crystal; symmetry; functional; result
monoclinic CeAc2NiO6; C2/m; r2SCAN+U; "electric field gradient V_zz at Ni 3.27 ×10²¹ V/m²; Ni quadrupolar asymmetry parameter η_Q 0.01; magnitude of e²qQ/h at the Ni site 12.8 MHz; max. NQR freq. (Ni) 6.41 MHz; electric field gradient V_zz at Ac -27.7 ×10²¹ V/m²; Ac quadrupolar asymmetry parameter η_Q 0.98"
Pb2Bi2Se5; P-3m1; r2SCAN+rVV10; "electric field gradient V_zz at Pb -1.10 ×10²¹ V/m²; Pb quadrupolar asymmetry parameter η_Q 0.00; electric field gradient V_zz at Bi 0.49 ×10²¹ V/m²; Bi quadrupolar asymmetry parameter η_Q 0.00; magnitude of e²qQ/h at the Bi site 5.03 MHz; max. NQR freq. (Bi) 0.838 MHz"
cubic WMn4Ru; F-43m; r²SCAN; "electric field gradient V_zz at W -11.3 ×10²¹ V/m²; W quadrupolar asymmetry parameter η_Q 0.00; electric field gradient V_zz at Mn -3.37 ×10²¹ V/m²; Mn quadrupolar asymmetry parameter η_Q 0.03; magnitude of e²qQ/h at the Mn site 26.9 MHz; max. NQR freq. (Mn) 8.07 MHz"
cubic Am2Sn2O7; Fd-3m; r²SCAN; "electric field gradient V_zz at Sn 7.61 ×10²¹ V/m²; Sn quadrupolar asymmetry parameter η_Q 0.00"
tetragonal Ca3MgS4; P4/mmm; r²SCAN; "electric field gradient V_zz at Mg -0.82 ×10²¹ V/m²; Mg quadrupolar asymmetry parameter η_Q 0.00; magnitude of e²qQ/h at the Mg site 3.95 MHz; max. NQR freq. (Mg) 1.19 MHz"
HfNb8; C2/m; r²SCAN; "electric field gradient V_zz at Hf -4.06 ×10²¹ V/m²; Hf quadrupolar asymmetry parameter η_Q 0.82; magnitude of e²qQ/h at the Hf site 331 MHz; max. NQR freq. (Hf) 65.9 MHz"
monoclinic Sc6Ge2AsTe3; C2/m; r²SCAN; "electric field gradient V_zz at Ge 0.57 ×10²¹ V/m²; Ge quadrupolar asymmetry parameter η_Q 0.30; magnitude of e²qQ/h at the Ge site 2.71 MHz; max. NQR freq. (Ge) 0.448 MHz; electric field gradient V_zz at As -0.27 ×10²¹ V/m²; As quadrupolar asymmetry parameter η_Q 0.91"
tetragonal ordered LaCu2In0.5Al1.5; P-4m2; r²SCAN; "electric field gradient V_zz at La 5.82 ×10²¹ V/m²; La quadrupolar asymmetry parameter η_Q 0.13; magnitude of e²qQ/h at the La site 29.0 MHz; max. NQR freq. (La) 6.20 MHz; electric field gradient V_zz at In -5.08 ×10²¹ V/m²; In quadrupolar asymmetry parameter η_Q 0.00"
monoclinic Na2TiSe3; C2/m; r²SCAN; "electric field gradient V_zz at Ti -0.47 ×10²¹ V/m²; Ti quadrupolar asymmetry parameter η_Q 0.38; magnitude of e²qQ/h at the Ti site 2.80 MHz; max. NQR freq. (Ti) 0.591 MHz"
monoclinic Cs2TlBiCl6; P21/c; r2SCAN+rVV10; "electric field gradient V_zz at Cs 2.53 ×10²¹ V/m²; Cs quadrupolar asymmetry parameter η_Q 0.96; magnitude of e²qQ/h at the Cs site 0.210 MHz; max. NQR freq. (Cs) 0.040 MHz; electric field gradient V_zz at Tl 2.86 ×10²¹ V/m²; Tl quadrupolar asymmetry parameter η_Q 0.38"
Ba2Pd6ZnP; R-3m; r²SCAN; "electric field gradient V_zz at Ba -3.60 ×10²¹ V/m²; Ba quadrupolar asymmetry parameter η_Q 0.00; magnitude of e²qQ/h at the Ba site 20.6 MHz; max. NQR freq. (Ba) 10.3 MHz; electric field gradient V_zz at Zn -12.7 ×10²¹ V/m²; Zn quadrupolar asymmetry parameter η_Q 0.00"
triclinic C18H32O22Y2; P-1; r2SCAN+rVV10; "electric field gradient V_zz at Y 5.38 ×10²¹ V/m²; Y quadrupolar asymmetry parameter η_Q 0.55"
Y2Ru2In; Immm; r²SCAN; "electric field gradient V_zz at In 21.1 ×10²¹ V/m²; In quadrupolar asymmetry parameter η_Q 0.54; magnitude of e²qQ/h at the In site 394 MHz; max. NQR freq. (In) 64.0 MHz"
Zr3Ta2Ga3; P63/mcm; r²SCAN; "electric field gradient V_zz at Zr -5.35 ×10²¹ V/m²; Zr quadrupolar asymmetry parameter η_Q 0.41; magnitude of e²qQ/h at the Zr site 22.8 MHz; max. NQR freq. (Zr) 6.62 MHz; electric field gradient V_zz at Ta -14.2 ×10²¹ V/m²; Ta quadrupolar asymmetry parameter η_Q 0.00"
Ca4CdF10; R-3m; r²SCAN; "electric field gradient V_zz at Cd -0.136 ×10²¹ V/m²; Cd quadrupolar asymmetry parameter η_Q 0.00"
orthorhombic K2RuONCl5; Pnma; r²SCAN; "electric field gradient V_zz at N -2.91 ×10²¹ V/m²; N quadrupolar asymmetry parameter η_Q 0.02; magnitude of e²qQ/h at the N site 1.44 MHz; max. NQR freq. (N) 1.09 MHz"
monoclinic KSnI2Br; P21/m; r2SCAN+rVV10; "electric field gradient V_zz at I 23.1 ×10²¹ V/m²; I quadrupolar asymmetry parameter η_Q 0.80; magnitude of e²qQ/h at the I site 384 MHz; max. NQR freq. (I) 105 MHz; electric field gradient V_zz at Br 29.0 ×10²¹ V/m²; Br quadrupolar asymmetry parameter η_Q 0.15"
monoclinic MnSb4Se7; Cm; r2SCAN+rVV10; "electric field gradient V_zz at Mn -3.81 ×10²¹ V/m²; Mn quadrupolar asymmetry parameter η_Q 0.02; magnitude of e²qQ/h at the Mn site 30.4 MHz; max. NQR freq. (Mn) 9.12 MHz"
cubic Ba2LaFeO6; Fm-3m; r2SCAN+U; "electric field gradient V_zz at Ba 0.017 ×10²¹ V/m²; Ba quadrupolar asymmetry parameter η_Q 0.00; magnitude of e²qQ/h at the Ba site 0.097 MHz; max. NQR freq. (Ba) 0.048 MHz; electric field gradient V_zz at La -0.04 ×10²¹ V/m²; La quadrupolar asymmetry parameter η_Q 0.00"
monoclinic ordered Y3AsTe0.5S1.5; C2/m; r²SCAN; "electric field gradient V_zz at As 1.45 ×10²¹ V/m²; As quadrupolar asymmetry parameter η_Q 0.47; magnitude of e²qQ/h at the As site 10.9 MHz; max. NQR freq. (As) 5.64 MHz; electric field gradient V_zz at Te 3.07 ×10²¹ V/m²; Te quadrupolar asymmetry parameter η_Q 0.33"
Ba3(BO3)P; P63/mmc; r²SCAN; "electric field gradient V_zz at O -5.63 ×10²¹ V/m²; O quadrupolar asymmetry parameter η_Q 0.65; magnitude of e²qQ/h at the O site 3.48 MHz; max. NQR freq. (O) 0.977 MHz"
orthorhombic ZrTaAl2; Pnma; r²SCAN; "electric field gradient V_zz at Zr 7.56 ×10²¹ V/m²; Zr quadrupolar asymmetry parameter η_Q 0.32; magnitude of e²qQ/h at the Zr site 32.2 MHz; max. NQR freq. (Zr) 9.47 MHz; electric field gradient V_zz at Ta -10.4 ×10²¹ V/m²; Ta quadrupolar asymmetry parameter η_Q 0.01"
tetragonal Ba2Pt4AgSb3; P-4m2; r²SCAN; "electric field gradient V_zz at Ba 0.97 ×10²¹ V/m²; Ba quadrupolar asymmetry parameter η_Q 0.77; magnitude of e²qQ/h at the Ba site 5.55 MHz; max. NQR freq. (Ba) 3.03 MHz; electric field gradient V_zz at Ag 5.68 ×10²¹ V/m²; Ag quadrupolar asymmetry parameter η_Q 0.00"
rhombohedral MgNi2SbO6; R3; r2SCAN+U; "electric field gradient V_zz at Mg 0.56 ×10²¹ V/m²; Mg quadrupolar asymmetry parameter η_Q 0.00; magnitude of e²qQ/h at the Mg site 2.67 MHz; max. NQR freq. (Mg) 0.802 MHz; electric field gradient V_zz at Sb 2.11 ×10²¹ V/m²; Sb quadrupolar asymmetry parameter η_Q 0.00"